LAK run on Sn5PbTe6 in P-31m finished: unit cell volume (Z = 1) = 432.6 Å³
PET-OMAD-S (machine-learned potential) run on Zr6PdSn in P3, #143 finished: unit cell volume (Z = 3) = 494.6 Å³
PET-OMat-S (machine-learned potential) run on ZrPdTe2S2 in P2/m finished: unit cell volume = 145.4 Å³, number of formula units Z = 1
LAK run on rock-salt PbTe in Fm-3m, #225 finished: unit cell volume (Z = 4) = 300.0 Å³, volume per atom = 37.50 Å³
PET-OMat-S+D3(BJ) (machine-learned potential) run on InGa3Te3Se in Cm, #8 finished: unit cell volume = 476.2 Å³, number of formula units Z = 2
r2SCAN meta-GGA run on KAgC2 in P4/mmm finished: unit cell volume (Z = 1) = 95.77 Å³, volume per atom = 23.94 Å³
GFN1-xTB (tight binding) run on In6P2As3Sb in P3m1, #156 finished: unit cell volume = 341.3 Å³, number of atoms in the cell = 12
DFT-LDA run on Ta2RuN in P-6m2, #187 finished: unit cell volume = 52.33 Å³, number of atoms in the cell = 4
vdW-DF2 run on AlB2-type HfB2 in P6/mmm, #191 finished: unit cell volume (Z = 1) = 30.99 Å³
SevenNet-0 (machine-learned potential) run on Ti6C5N in C2/m, #12 finished: unit cell volume (24 atoms) = 241.6 Å³
r2SCAN meta-GGA run on LiFeVO4 in Cmcm, #63 finished: unit cell volume = 302.7 Å³, number of atoms in the cell = 28
DFT (PBEsol) run on LiLaSn2O6 in I-42m, #121 finished: unit cell volume = 252.8 Å³, number of atoms in the cell = 20, volume per atom = 12.64 Å³